Na2InNpS4 (P2/m) by r2SCAN => magnetic moment 0.00 μB per atom
ZrGe (Cmcm) by r2SCAN => magnetic moment 0.00 μB per atom